Compound & Space group & Theory & Remark & Result \\
\hline
Fe2 Sn1 & Cmmm & PET-OMat-S (machine-learned potential) & doubtful: it relaxed to a cell whose proportions differ from the given one's by over 8% & volume of the unit cell 91.02 Å³; number of formula units Z 2 \\
Ge1 Ta1 Tc2 & Fm-3m & r2SCAN & - & volume of the unit cell (Z = 4) 238.9 Å³ \\
Cu6 Pd1 Pt5 & P2/m & PBEsol & - & volume of the unit cell 158.6 Å³; number of atoms in the cell 12 \\
S1 Se1 Zr1 & P3m1 & LDA & - & volume of the unit cell 67.01 Å³; number of formula units Z 1; volume per atom 22.34 Å³ \\
Au2 Ni1 Pd3 Zn2 & Fmmm & PBEsol & - & volume of the unit cell (Z = 4) 459.6 Å³ \\
Be2Al3B4 & P-3m1 & r2SCAN & - & volume of the unit cell (9 atoms) 82.53 Å³; volume per atom 9.170 Å³ \\
Zn6SSe4Te & P3m1 & Stillinger-Weber (force field) & - & volume of the unit cell (Z = 1) 281.0 Å³; volume per atom 23.42 Å³ \\
S1 Se7 Sn3 Ti1 & Pm & rev-vdW-DF2 & - & volume of the unit cell 297.1 Å³; number of atoms in the cell 12 \\
Hf1 Re2 & P6$_{3}$/mmc & r2SCAN & - & volume of the unit cell 204.5 Å³; number of atoms in the cell 12; volume per atom 17.04 Å³ \\
YPt9Sn2 & P4/mmm & r2SCAN & - & volume of the unit cell (Z = 1) 199.2 Å³; volume per atom 16.60 Å³ \\
F4 Li1 Mo1 & P2/c & r2SCAN & - & volume of the unit cell 129.1 Å³; number of formula units Z 2; volume per atom 10.76 Å³ \\
Bi1 Si3 & Im-3m & SevenNet-0 (machine-learned potential) & - & volume of the unit cell (Z = 2) 166.3 Å³ \\
Hf4 N5 Zr1 & Immm & r2SCAN & - & volume of the unit cell 232.0 Å³; number of formula units Z 2 \\
N2 W1 Zn1 & P6$_{3}$mc & PBEsol & - & volume of the unit cell 84.00 Å³; number of formula units Z 2; volume per atom 10.50 Å³ \\
S1 Se3 Sn1 Ti1 & P3m1 & SevenNet-l3i5+D3(BJ) (machine-learned potential) & - & volume of the unit cell (6 atoms) 135.3 Å³; volume per atom 22.55 Å³ \\
BaCO3 & P63/mmc & SevenNet-l3i5 (machine-learned potential) & - & volume of the unit cell (Z = 2) 150.8 Å³ \\
AlBN2 & R3m & PET-OMAD-S (machine-learned potential) & - & volume of the unit cell (hexagonal axes) 98.45 Å³; number of atoms in the cell 12 \\
Al2PAs & Pmn21 & r2SCAN & - & volume of the unit cell 173.4 Å³; number of atoms in the cell 8; volume per atom 21.68 Å³ \\
Cl1 P1 S1 & Cmce & r2SCAN+D4 & - & volume of the unit cell 687.4 Å³; number of formula units Z 8 \\
N2 Ru1 Zr1 & R-3m & PBEsol & - & volume of the unit cell (hexagonal axes) 124.2 Å³; number of formula units Z 3 \\
Ga1 O3 V1 & P-1 & r2SCAN+U & - & volume of the unit cell 108.7 Å³; number of atoms in the cell 10 \\
Cu1 Hf1 Ni1 Pt1 & F-43m & SOGGA & - & volume of the unit cell (Z = 4) 227.8 Å³ \\
Ge1 S4 Si1 & P-4m2 & SevenNet-l3i5+D3(BJ) (machine-learned potential) & - & volume of the unit cell 129.3 Å³; number of formula units Z 1 \\
Ag3 B1 & P6$_{3}$22 & r2SCAN & - & volume of the unit cell 123.9 Å³; number of atoms in the cell 8; volume per atom 15.49 Å³ \\
Cl8 H2 Rb1 Ta1 & P-1 & r2SCAN+rVV10 & - & volume of the unit cell 310.3 Å³; number of formula units Z 1 \\
Pb2 Se3 Sn1 & P-3m1 & PBEsol & - & volume of the unit cell 166.0 Å³; number of formula units Z 1 \\
In & I4/mmm & PBEsol & - & volume of the unit cell (2 atoms) 51.24 Å³ \\
WCoNi2Si5 & Imm2 & r2SCAN & - & volume of the unit cell 240.1 Å³; number of atoms in the cell 18; volume per atom 13.34 Å³ \\
Al2 As1 Ga1 N2 & P2$_{1}$ & PBE & - & volume of the unit cell 170.1 Å³; number of formula units Z 2 \\
UWO6 & P21 & r2SCAN+U & - & volume of the unit cell 253.1 Å³; number of atoms in the cell 16 \\
C2 Cr1 Mo1 & P-3m1 & PBE & - & volume of the unit cell 37.96 Å³; number of formula units Z 1 \\
C2 Ge1 Mo1 & P3m1 & PET-OMAD-S (machine-learned potential) & - & volume of the unit cell 98.26 Å³; number of atoms in the cell 8 \\